DFT results

| Compound | Space group | Theory | Remark | Depth of the n-type pinning level below E_C [eV] |
|---|---|---|---|---|
| orthorhombic barium aluminum oxide BaAl4O7 | Pnma, no. 62 | r2SCAN with HSE06 band edges | only lower bounds | -0.05 |
| monoclinic silver selenite (Ag2SeO3) | P21/c, no. 14 | r2SCAN with HSE06 band edges | - | 1.36 |
| stephanite (Ag5SbS4) | - | r2SCAN with HSE06 band edges | - | 0.58 |
| Sr2GaAlSe5 | Cmc21 | r2SCAN+rVV10 with HSE06 band edges | - | 0.25 |